1. orthorhombic AlP₃Si(001) surface in Pnma, 9.1 Å thick film: r2SCAN meta-GGA surface energy 0.7 J/m²
2. triclinic C₈H₇NdO₉(010) surface in P1̄, terminated by Nd over HO₃: r2SCAN+rVV10 surface energy 0.9 J/m²